With r2SCAN meta-GGA, we obtain for MgHf2N3 [Pnma, No. 62] a unit cell volume of 268.8 Å³ and a number of formula units Z of 4. Calculations on Pb4S2SeTe [I-42m, No. 121] with MS0 yield a unit cell volume of 630.3 Å³ and a number of formula units Z of 2. Calculations on Mg3W2B10 [P6/mmm] with DFT (PBE) yield a unit cell volume (15 atoms) of 138.5 Å³ and a volume per atom of 9.230 Å³. With DFT (PBE), we obtain for yttrium(III) oxide [P6/mmm, No. 191] a unit cell volume of 93.66 Å³ and a number of formula units Z of 1. Calculations on Cs2Zn3O4 [C2/c, No. 15] with HSE06 hybrid DFT yield a unit cell volume of 606.2 Å³ and a number of formula units Z of 4. With HSEsol, we obtain for C54 titanium digermanide a unit cell volume of 365.6 Å³ and a number of atoms in the cell of 24. With HSE06 hybrid DFT, we obtain for Ge5S4Te [C2/m] a unit cell volume of 428.1 Å³ and a number of atoms in the cell of 20. Calculations on Hf3TiC4 [Cmmm, No. 65] with MACE-MPA-0 (machine-learned potential) yield a unit cell volume of 193.2 Å³ and a number of formula units Z of 2. Calculations on Mg2Al3GaO8 [R-3m, No. 166] with MACE-MPA-0+D3(BJ) (machine-learned potential) yield a unit cell volume (hexagonal axes) of 410.0 Å³ and a number of formula units Z of 3. With PET-OMAD-S (machine-learned potential), we obtain for Pd4Au [Immm, No. 71] a unit cell volume of 150.0 Å³, a number of formula units Z of 2 and a volume per atom of 15.00 Å³. With r²SCAN+U, we obtain for BiFeO3 [R-3] a unit cell volume (hexagonal axes, Z = 6) of 468.0 Å³ and a volume per atom of 15.60 Å³. Calculations on Ba3Sb [Pm-3m, No. 221] with DFT (PBE) yield a unit cell volume (Z = 1) of 168.1 Å³. With r2SCAN meta-GGA, we obtain for Ta2Ru2SnTe [I-42d, No. 122] a unit cell volume of 467.8 Å³ and a number of formula units Z of 4. Calculations on Li3CuNp2Se6 [C2/m, No. 12] with r2SCAN meta-GGA yield a unit cell volume of 533.0 Å³ and a number of atoms in the cell of 24. Calculations on C14H12MnNO3 [P-1] with r²SCAN+rVV10 yield a unit cell volume of 608.8 Å³, a number of atoms in the cell of 62 and a volume per atom of 9.820 Å³. With r2SCAN meta-GGA, we obtain for HfNbTi2N4 [Cmmm, No. 65] a unit cell volume of 166.7 Å³, a number of formula units Z of 2 and a volume per atom of 10.42 Å³. Calculations on InGa3Ge4O14 [R-3m, No. 166] with DFT (PBEsol) yield a unit cell volume (hexagonal axes, 66 atoms) of 651.6 Å³. Calculations on Au2Si [Cmc21] with r2SCAN meta-GGA yield a unit cell volume (Z = 4) of 220.2 Å³. With DFT (PBE), we obtain for DyAlGe [Cmcm, No. 63] a unit cell volume of 245.2 Å³, a number of formula units Z of 4 and a volume per atom of 20.43 Å³. Calculations on NbMn2S6 [C2/m, No. 12] with rVV10 yield a unit cell volume of 336.0 Å³ and a number of atoms in the cell of 18. Calculations on LaMnSiSb [I4/mmm] with r2SCAN meta-GGA yield a unit cell volume of 383.4 Å³ and a number of atoms in the cell of 16. Calculations on SnCSi6 [Pmm2, No. 25] with r2SCAN meta-GGA yield a unit cell volume of 148.3 Å³ and a number of formula units Z of 1. Calculations on AlBP2 [Pmn21, No. 31] with PET-OMat-S (machine-learned potential) yield a unit cell volume of 127.2 Å³ and a number of atoms in the cell of 8. With r²SCAN+U, we obtain for Na2Li3Mn3O8 [P-4, No. 81] a unit cell volume (Z = 1) of 170.2 Å³. Calculations on Cd4S2SeTe [I-4, No. 82] with SevenNet-0 (machine-learned potential) yield a unit cell volume of 470.9 Å³, a number of atoms in the cell of 16 and a volume per atom of 29.43 Å³. With PET-OMAD-S (machine-learned potential), we obtain for SnGe8C [R3m] a unit cell volume (hexagonal axes, 30 atoms) of 647.6 Å³ and a volume per atom of 21.59 Å³. Calculations on WNi3 [P63/mmc] with r2SCAN meta-GGA yield a unit cell volume (8 atoms) of 93.23 Å³. Calculations on WSO2 [Cmmm, No. 65] with DFT (PBEsol) yield a unit cell volume of 437.7 Å³ and a number of atoms in the cell of 24. With r2SCAN meta-GGA, we obtain for Cd2ZrO4 [Imma, No. 74] a unit cell volume of 400.0 Å³ and a number of atoms in the cell of 28. Calculations on NaLiMgCoF6 [R3, No. 146] with mBEEF (remark: doubtful: the cell isn't fully relaxed) yield a unit cell volume (hexagonal axes, 30 atoms) of 331.1 Å³. With r2SCAN meta-GGA, we obtain for barium acetylide [C2/m, No. 12] a unit cell volume (Z = 4) of 280.6 Å³. Calculations on Y4SiGeS2 [I-4m2, No. 119] with SCAN+rVV10 yield a unit cell volume of 368.8 Å³ and a number of atoms in the cell of 16.